Simulation summary

Crystal; System; Functional; Remark; Result
substitutional Al on the Ge/Si site at the NiSi0.5Ge0.5(10-1)/Si0.5Ge0.5(111) interface; 1.88×10¹⁴ atoms/cm²; r²SCAN; "a nearly equal site gives another shift; an idealized interface; this method failed its lab check"; "energy at the Ge site in the second atomic layer of NiSi0.5Ge0.5 relative to the main interface site 0.00 eV; energy relative to the main interface site (Si site, third atomic layer of NiSi0.5Ge0.5) 0.14 eV; energy at the Ge site in bulk NiSi0.5Ge0.5 relative to the main interface site 0.09 eV"
Al in place of Ge or Si at the interface of Si0.5Ge0.5 on Si(110); 1.19×10¹⁴ per cm²; r²SCAN; the alloy is an ordered stand-in; "energy on the substitutional site in the interior of Si relative to the main interface site 0.30 eV; E(Si site, 5th atomic layer of Si) − E(main interface site) 0.30 eV; energy for Si-site substitution in the third atomic layer of Si with respect to the main interfacial site 0.27 eV; energy change on moving the impurity from the main interface site to a substitutional site in the first silicon atomic layer 0.13 eV; relative energy E_rel at the silicon site in the 1st atomic plane of Si0.5Ge0.5 (main interface site taken as zero) 0.10 eV; relative energy E_rel at the germanium site in the 1st atomic plane of Si0.5Ge0.5 (main interface site taken as zero) 0.05 eV"
substitutional Y on the Ni site at the NiSi0.5Ge0.5(10-1)/Si0.5Ge0.5(111) interface; 1.88×10¹⁴ atoms/cm²; HSE06; "another sort of site lies lower; a lone dopant may differ; an idealized interface; the same calculation in r2SCAN failed its lab check"; "energy at an interstitial site in the interface with respect to the main interfacial site -0.18 eV; energy at the Ni site in the second atomic layer of NiSi0.5Ge0.5 relative to the main interface site 0.00 eV; energy at the Ni site in bulk NiSi0.5Ge0.5 relative to the main interface site 2.12 eV"
Na as an interstitial at the interface of Ge on Si(110); 1.59×10¹⁴ per cm²; r²SCAN; -; "energy of an interstitial in bulk Si relative to the main interface site 0.36 eV; energy at an interstitial site in the interface with respect to the main interfacial site 0.00 eV; energy of an interstitial in bulk Ge relative to the main interface site -0.01 eV"
As in place of Ge at the interface of GeO2 on Ge(001); 1.55×10¹⁴ per cm²; HSE06; "a nearly equal site gives another shift; energies inside the oxide are probably several eV too high; an idealized interface; this method failed its lab check"; "energy on the substitutional site in the interior of Ge relative to the main interface site 0.07 eV; energy change on moving the impurity from the main interface site to a substitutional site in the second atomic layer of Ge 0.00 eV; energy at the Ge site in bulk GeO2 relative to the main interface site 2.24 eV"
S substituting for C at the TiC(111)/4H-SiC(0001) interface; 3.05×10¹⁴ atoms/cm²; r²SCAN; "a lone dopant may differ; an idealized interface; this method failed its lab check on Si and Ge"; "E(X_C, interior of 4H-SiC) − E(X, main interface site) 3.27 eV; substitutional impurity energy on the C site in the sixth atomic layer of 4H-SiC, relative to the main interface site 3.35 eV; E(X_C, fourth atomic layer of 4H-SiC) − E(X, main interface site) 3.33 eV; relative energy of a dopant substituting for C in the 2nd atomic layer of 4H-SiC (main interface site = 0) 2.21 eV; energy at the C site in the second atomic layer of TiC relative to the main interface site 0.00 eV; energy at the C site in bulk TiC relative to the main interface site -0.18 eV"
interstitial F at the C49-TiSi2(010)/Si(001) interface; 1.69×10¹⁴ atoms/cm²; r²SCAN; "another sort of site lies lower; the contact is strongly strained; a lone dopant may differ; an idealized interface; this method failed its lab check"; "energy of an interstitial in bulk Si relative to the main interface site 2.02 eV; energy at an interstitial site in the interface with respect to the main interfacial site 0.00 eV; E(X_Si, first atomic layer of C49-TiSi2) − E(X, main interface site) -0.28 eV; E_bulk − E_interface for a substitutional dopant on the Si site of C49-TiSi2, with E_interface taken at the main interface site 2.12 eV; relative energy of the interstitial in the interior of C49-TiSi2, with the main interface site as zero 3.89 eV"
N incorporated on the Sb sublattice at the InAs-on-GaSb(001) interface; 1.33×10¹⁴ atoms/cm²; r²SCAN; -; "energy at the Sb site in bulk GaSb relative to the main interface site 0.32 eV; energy change on moving the impurity from the main interface site to the Sb site in the 7th atomic layer of GaSb 0.33 eV; energy relative to the main interface site (Sb site, third atomic layer of GaSb) 0.35 eV; relative energy E_rel at the antimony site in the 1st atomic plane of GaSb (main interface site taken as zero) 0.00 eV"
thallium occupying germanium or silicon sites at the interface of silicon grown on (001)-oriented Si0.75Ge0.25; 1.66×10¹⁴ atoms/cm²; HSE06; the alloy is an ordered stand-in; "energy at the Si site in bulk Si0.75Ge0.25 relative to the main interface site 0.03 eV; energy relative to the main interface site (Si site, third atomic layer of Si0.75Ge0.25) 0.00 eV; energy at the Si site in the second atomic layer of Si0.75Ge0.25 relative to the main interface site 0.01 eV; energy on the substitutional site in the interior of Si relative to the main interface site 0.19 eV"
phosphorus occupying Ge or Si lattice sites at the interface of Si0.5Ge0.5 on (111)-oriented silicon; 1.95×10¹⁴ atoms/cm²; r²SCAN; the alloy is an ordered stand-in; "energy on the substitutional site in the interior of Si relative to the main interface site 0.00 eV; substitutional dopant energy in the sixth silicon atomic layer from the interface, referenced to the primary interface site 0.00 eV; energy for Si-site substitution in the third atomic layer of Si with respect to the main interfacial site 0.00 eV; energy change on moving the impurity from the main interface site to a substitutional site in the second atomic layer of Si 0.01 eV; energy change on moving the impurity from the main interface site to a substitutional site in the first silicon atomic layer 0.06 eV; energy at the Si site in bulk Si0.5Ge0.5 relative to the main interface site 0.17 eV"
substitutional P on Ge or Si sites at the Ge/Si0.25Ge0.75(001) interface; 1.59×10¹⁴ atoms/cm²; r²SCAN; the alloy is an ordered stand-in; "energy at the Ge site in bulk Si0.25Ge0.75 relative to the main interface site 0.01 eV; energy at the Si site in bulk Si0.25Ge0.75 relative to the main interface site 0.07 eV; energy change on moving the dopant from the main interface site to the Ge site in the sixth atomic layer on the Si0.25Ge0.75 side -0.01 eV; energy relative to the main interface site (Ge site, third atomic layer of Si0.25Ge0.75) 0.00 eV; energy at the Si site in the second atomic layer of Si0.25Ge0.75 relative to the main interface site 0.06 eV; energy at the Ge site in the second atomic layer of Si0.25Ge0.75 relative to the main interface site 0.01 eV"
Al substituting for Si at the β-Si3N4/Si(111) interface; 1.95×10¹⁴ atoms/cm²; HSE06; "energies inside the insulator are largely the cost of charging the slab; an idealized interface; this method failed its lab check"; "energy on the substitutional site in the interior of Si relative to the main interface site 1.10 eV; energy change on moving the impurity from the main interface site to a substitutional site in the first silicon atomic layer 0.00 eV"
Sc in place of Ti at the interface of Ti5Si3(10-11) on Si(001); 1.69×10¹⁴ per cm²; r²SCAN; "the contact is strongly strained; an idealized interface; this method failed its lab check"; "energy of an interstitial in bulk Si relative to the main interface site 3.32 eV; relative energy E_rel at the titanium site in the 1st atomic plane of Ti5Si3 (main interface site taken as zero) 0.00 eV; energy relative to the main interface site (Ti site, third atomic layer of Ti5Si3) 0.62 eV; energy on the Ti site in the fourth atomic layer of Ti5Si3 relative to the main interface site 0.75 eV; energy at the Ti site in bulk Ti5Si3 relative to the main interface site 0.74 eV"